[r²SCAN+U] lepidocrocite (iron oxyhydroxide) [No. 36]: magnetic moment per formula unit = 0.00 μB